When La3SnO (lanthanum tin oxide) (space group Pm-3m) is calculated with PET-OMAD-S (machine-learned potential), the volume of the conventional unit cell (Z = 1) is 126.1 Å³.

We ran HSE12s on Sn4AuAgNi4Pd2 (space group Immm) and found that its volume of the conventional unit cell (Z = 2) is 425.5 Å³ and its volume per atom is 17.73 Å³.

When WTiSiGe3 (space group Amm2) is calculated with r2SCAN, the volume of the conventional unit cell is 179.5 Å³ and the number of formula units Z is 2.

We ran PBEsol on Au2InAg2Sb (gold indium silver antimonide) (space group P-4m2) and found that its volume of the conventional unit cell is 131.0 Å³ and its number of atoms in the cell is 6.

When copper(I) telluride (space group P6_3/mmc) is calculated with r2SCAN, the volume of the conventional unit cell is 116.2 Å³ and the number of atoms in the cell is 6.

When Li3SbSe4 (space group P-42m) is calculated with HSE06, the volume of the conventional unit cell is 215.4 Å³ and the number of atoms in the cell is 8.

When NaRh2O4H (space group P-3m1) is calculated with PBEsol, the volume of the conventional unit cell is 79.04 Å³ and the number of formula units Z is 1.

We ran r2SCAN+rVV10 on AlB2-type tantalum diboride (space group P6/mmm) and found that its volume of the conventional unit cell (Z = 1) is 27.35 Å³.